Computed values

Fe₇Au₉ in I4/mmm was studied in SevenNet-0 (machine-learned potential) (remark: not the ground state), where its formation energy equals 0.17 eV per atom.